Formula  Space group  Method  Remark  Result
Th$_2$ReN$_3$  Immm, no. 71  r2SCAN+rVV10  -  total spin moment 0.00 μB/formula unit
CrPd$_4$Au$_3$  Pmma, no. 51  DFT-r2SCAN  -  net moment 0.00 μB/formula unit
K$_3$AuSn$_4$  Pmmn, no. 59  DFT-r2SCAN  -  magnetic moment per formula unit 0.00 μB
MnCuP  Pnma, no. 62  DFT-PBE  -  net magnetic moment 0.00 μB per formula unit
Cs$_6$CaV$_2$O$_8$Te  P$\bar{3}$m1, no. 164  DFT-r2SCAN  -  net magnetic moment per formula unit 0.00 μB
La$_2$BiFeO$_6$  R$\bar{3}$, no. 148  DFT-PBEsol  doubtful; another spin order may be lower  total magnetic moment 4.86 μB per formula unit
KUBr$_6$  R$\bar{3}$, no. 148  r2SCAN+rVV10  -  net moment 0.00 μB per formula unit
K$_2$BeF$_4$  F$\bar{4}$3m, no. 216  DFT-HSE06  -  magnetic moment 0.00 μB per formula unit
Ta$_4$Nb$_4$CoRu  Cmmm, no. 65  DFT-PBEsol  doubtful: it relaxed to a cell whose proportions differ from the given one's by over 8%  magnetic moment 0.38 μB per formula unit
PdCo$_2$PtSn$_2$  P3m1, no. 156  HLE17  another spin order may be lower  magnetic moment per formula unit 2.97 μB
Ta6Fe7  R-3m  DFT-r2SCAN  other calculations of this phase find no net moment  magnetic moment per formula unit 13.43 μB
HgGa$_2$SeS$_3$  P2, no. 3  optB86b-vdW  -  total magnetic moment per formula unit 0.00 μB